Computed values

Task: estimate the r²SCAN result for orthorhombic ZrNb3 (space group Cmcm, #63).
Answer: reflectivity at 450 nm 52 %, reflectivity at 550 nm 53 %, reflectivity at 633 nm 62 % and reflectivity at 650 nm 64 %

Q: What does r²SCAN give for TlSc3N2 (space group P63/mmc)?
A: The reflectivity at 450 nm is 31 %, the reflectivity at 550 nm is 50 %, the reflectivity at 633 nm is 53 % and the reflectivity at 650 nm is 53 %.

Task: estimate the r²SCAN result for tetragonal Ta2NiPd6 (space group P4_2/mnm, #136).
Answer: reflectivity at 450 nm 57 %, reflectivity at 550 nm 56 %, reflectivity at 633 nm 55 % and reflectivity at 650 nm 55 %

Q: What does r²SCAN give for monoclinic Sr4Au5Ge2 (space group P2/m, #10)?
A: The reflectivity at 450 nm is 45 %, the reflectivity at 550 nm is 49 %, the reflectivity at 633 nm is 52 % and the reflectivity at 650 nm is 53 %.